Simulation summary

Q: What does MS-B86bl give for BaSc2Te4 [Cccm] (remark: doubtful)?
A: The electron effective mass is 1.22 electron masses.

Task: estimate the r²SCAN result for Na3O14V5 [P31m].
Answer: electron effective mass 2.10 electron masses

Task: estimate the r²SCAN+rVV10 result for C4H14Br4N2Sn [P21/c].
Answer: electron effective mass 2.00 electron masses

Task: estimate the rev-vdW-DF2 result for BrI [Cmcm] ((001) plane strained biaxially by -3%) (remark: doubtful: it relaxed to a cell whose proportions differ from the given one's by over 8%).
Answer: electron effective mass 0.94 electron masses

Task: estimate the r²SCAN+rVV10 result for C14H16N2O3 [P-1].
Answer: electron effective mass 6.70 electron masses

Q: What does r²SCAN+rVV10 give for γ-In2Se3 [P61]?
A: The electron effective mass is 0.16 electron masses.
When In2Se3 (phase not stated) is measured, the electron mass is 0.24 m_e.

Task: estimate the r²SCAN+rVV10 result for Cl3HgTl [Pnma].
Answer: electron effective mass 0.89 electron masses

Q: What does r²SCAN+rVV10 give for CdPuRbTe3 [Cmcm]?
A: The electron effective mass is 4.50 electron masses.